Simulation summary

Within r²SCAN+SOC, Bi2ZnO4 [C2/m] is found to have an undoped electrical conductivity over relaxation time at 900 K of 3.9e-05 ×10¹⁸ per Ω m s. C6H6N4Ni [Pbcn] was studied in r²SCAN+rVV10, where its average Bader volume of Ni equals 13.8 Å^3, its average Bader volume of C equals 10.2 Å^3, its average Bader volume of N equals 11.9 Å^3 and its average Bader volume of H equals 6.1 Å^3. SmAgSi [P-62m] was studied in DFT (r2SCAN), where its cell volume per atom equals 21 A^3/atom. Within DFT (r2SCAN), Sc8Zr4In [C2/m] is found to have a paramagnetic Curie–Weiss temperature of 7.4 K. Mg3InGa8 [P3m1] was studied in DFT (r2SCAN), where its electronic DOS at the Fermi energy equals 0.36 per eV per atom. Within hybrid DFT (HSE06), Ag6HfF12 [R-3] is found to have a calculated E_g (one spin channel) of 3.79 eV. Within DFT (r2SCAN), Li2PdF6 [P42/mnm] is found to have a compression modulus of 56 GPa. Within G0W0 with spin-orbit coupling, Zr3SnO8 [P1] is found to have a calculated VBM–CBM gap of 5.5 eV. Within HSE06+SOC, valence-band holes in Sn2O(CN2) [Pccn] is found to have a maximum S²σ/τ at 300 K of 3.3 ×10¹⁰ W/(m K² s), a maximum S²σ/τ at 600 K of 9.1 ×10¹⁰ W/(m K² s) and a maximum S²σ/τ at 900 K of 16 ×10¹⁰ W/(m K² s). Within r²SCAN+SOC, MoFe2ZnN [P4/mmm] is found to have a magnetocrystalline anisotropy constant of 2.00 MJ/m³ and an E_MCA of 0.37 meV per magnetic atom. Li(NH3)B3H8 [Cc] was studied in DFT (r2SCAN), where its NLO coefficient d_powder equals 0.20 pm/V, its d_max for E(2ω) ∥ E(ω) equals 0.37 pm/V and its nonlinear optical Miller delta δ_M equals 0.079 pm/V. Ta2NbAu [P4/mmm] was studied in DFT (r2SCAN), where its electronic DOS at the Fermi energy equals 0.81 per eV per atom.